Computed values

Q: What does PET-MAD-S 1.6 (machine-learned potential) give for GaAlPdBa (space group R3m)?
A: The bulk modulus is 59 GPa.

Q: What does PET-OMat-S (machine-learned potential) give for KGeP (space group R3m)?
A: The bulk modulus is 33 GPa.

Task: estimate the PBEsol result for WSrF6 (space group Fm-3m).
Answer: bulk modulus 53 GPa

Q: What does PBEsol give for Al2Fe5MnNb4 (space group Amm2)?
A: The bulk modulus is 211 GPa.